* AlZnLuGe2 (P-3m1, #164): DFT-r2SCAN cell volume V (Z = 2) 197.6 Å³
* (NF4)(HF2) (I-4m2): r2SCAN+D4 volume of the conventional unit cell 201.9 Å³, number of formula units Z 2
* Be4SeO3 (P-43m, #215): DFT-r2SCAN volume of the unit cell 73.33 Å³, number of atoms in the cell 8
* LuKPo2 (P63/mmc, #194): PET-MAD-S 1.6 (machine-learned potential) unit cell volume (Z = 2) 291.6 Å³
* AuAgCa2P2 (C2/m, #12): DFT-HSE06 cell volume V 502.6 Å³, number of atoms in the cell 24
* TaScO4 (P-4m2, #115): DFT-PBEsol unit cell volume (6 atoms) 62.54 Å³
* Pd6ScNaO8 (Pm-3, #200): LAK cell volume (16 atoms) 196.8 Å³
* ScY2C (C2/c, #15): HSEsol unit cell volume 368.2 Å³, number of formula units Z 4, volume per atom 23.01 Å³
* InTa3 (P63/mmc, #194): DFT-HSE06 unit-cell volume (8 atoms) 150.7 Å³
* Ga2As2Se3Te3 (P2/m, #10): DFT (LDA) conventional cell volume 237.9 Å³, number of atoms in the cell 10, volume per atom 23.79 Å³
* BiSbTe3 (P2/m, #10): PET-MAD-S 1.6+D3(BJ) (machine-learned potential) volume of the unit cell (10 atoms) 339.7 Å³
* TcLiNaBr6 (P-31c, #163): r2SCAN+rVV10 unit cell volume 483.5 Å³, number of atoms in the cell 18
* CdSnO2 (P4mm): rVV10 unit cell volume 71.73 Å³, number of formula units Z 1
* Pd8Ca3Sr (R3m, #160): DFT-r2SCAN cell volume V (hexagonal axes) 689.4 Å³, number of formula units Z 3
* Al3B3N4As2 (Amm2, #38): r2SCAN+D3(BJ) unit-cell volume (Z = 2) 326.2 Å³, volume per atom 13.59 Å³
* Sr4Sb2Se (I4/mmm): SevenNet-l3i5 (machine-learned potential) conventional cell volume 543.0 Å³, number of formula units Z 2
* CaCuRbS2 (Cmme, #67): PET-OMAD-S (machine-learned potential) cell volume 561.5 Å³, number of atoms in the cell 20
* Zn2CrO4 (Fd-3m): r2SCAN+U unit cell volume (Z = 8) 581.3 Å³
* RuMnScSi2 (I-4m2, #119): DFT-HSE06 unit-cell volume 154.5 Å³, number of formula units Z 2
* Ge2SbInS5 (P3m1, #156): r2SCAN+rVV10 conventional cell volume (18 atoms) 398.4 Å³, volume per atom 22.14 Å³
* CoNb15B16 (Cmm2, #35): DFT-r2SCAN conventional cell volume (64 atoms) 721.3 Å³
* AlZnAgTi (F-43m, #216): r2SCAN+SOC cell volume V 251.3 Å³, number of atoms in the cell 16, volume per atom 15.70 Å³
* C8H6Te2 (P21/c, #14): HSE06+D3 volume of the unit cell (Z = 2) 449.8 Å³
* Ca2RuH4 (Cmcm): r2SCANh unit cell volume (28 atoms) 366.5 Å³
* ZnHgBe2Se4 (Cm, #8): DFT-r2SCAN unit cell volume 342.3 Å³, number of formula units Z 2, volume per atom 21.39 Å³
* AcSb2S (Cmcm): r2SCAN+D4 cell volume (Z = 4) 472.8 Å³
* CsCl-type PtSc: DFT-PBEsol conventional cell volume 34.64 Å³, number of formula units Z 1
* SnCu2Sb (P-6m2, #187): PET-OMat-S (machine-learned potential) unit cell volume 77.95 Å³, number of atoms in the cell 4, volume per atom 19.49 Å³
* bcc Ag: SCAN+rVV10 volume of the unit cell 33.92 Å³, number of atoms in the cell 2
* AuIn4Sb5 (Imm2, #44): DFT-HSE06 volume of the conventional unit cell 676.6 Å³, number of atoms in the cell 20
* TaZr3N (Pm-3m, #221): SG4 volume of the unit cell 88.29 Å³, number of formula units Z 1, volume per atom 17.66 Å³
* Zn2C (Pnnm, #58): AM05 conventional cell volume 72.81 Å³, number of formula units Z 2